Calculated properties

tetragonal TiCsCl4 (P4/mmm) by r²SCAN+U+rVV10 → cell volume (Z = 1) 188.3 Å³, volume per atom 31.38 Å³
triclinic SnAu2BaSeS3 (P1) by SevenNet-0 (machine-learned potential) → unit-cell volume 225.7 Å³, number of atoms in the cell 8
Zr3Zn (Pm-3m) by DFT-LDA → volume of the unit cell 76.65 Å³, number of atoms in the cell 4, volume per atom 19.16 Å³
trigonal PtCoSbO6 (P-31c) by r²SCAN+U → conventional cell volume (Z = 2) 200.5 Å³
GaAl2AsSb2 (Cm) by PET-MAD-S 1.6 (machine-learned potential) → cell volume (Z = 2) 324.1 Å³
triclinic MoBiCsSe5 (P1) by r2SCAN meta-GGA → conventional cell volume (80 atoms) 2844 Å³
rhombohedral NiCa4Se5 (R-3m) by DFT (PBEsol) → unit cell volume (hexagonal axes) 690.7 Å³, number of atoms in the cell 30, volume per atom 23.02 Å³
hexagonal Fe3Mo3GeP2 (P-62m) by r2SCAN meta-GGA → conventional cell volume 115.0 Å³, number of atoms in the cell 9